Simulation summary

- LuSi (lutetium monosilicide) in Cmcm: PET-OMATPES (a learned potential that was trained on r2SCAN), at its own relaxed structure and not DFT's cell volume 159.7 Å³, number of atoms in the cell 8
- CsHgP in Cmcm: r2SCAN+rVV10 cell volume 431.5 Å³, number of formula units Z 4